First-principles data

1. intermetallic Ru4BeSn7 (#8), close pair: TM (remark: doubtful: it includes the strain energy of another functional's geometry) pair interaction energy E_int (negative values indicate attraction) -0.270 eV